Computed values

We ran r²SCAN with HSE06 band edges on BAs(001) covered by In (remark: this method failed a lab check: a barrier's change between two contacts on one III–V crystal; this method failed a lab check: a barrier's change between two nitrides or other such compounds on Si or Ge) and found that its electron barrier is 1.31 eV and its hole barrier is 0.45 eV.
When Si(001) covered by Y3Si5, with Ca segregated at the interface is calculated with r²SCAN with HSE06 band edges (remark: this method failed its lab check), the electron barrier is 0.24 eV and the hole barrier is 0.88 eV.
When monolayer HfS2 supported on TiN(100) is calculated with r²SCAN+rVV10 with HSE06 band edges (remark: this method failed a lab check: a barrier's change between two contacts, against spectra), the electron barrier is 0.234 eV and the hole barrier is 1.82 eV.
When the Fe(110)/CdCl2(0001) contact, coincidence cell 2 is calculated with r²SCAN+rVV10 with HSE06 band edges (remark: this method failed a lab check: a barrier's change between two metals on one substrate), the electron barrier is 0.693 eV and the hole barrier is 4.17 eV.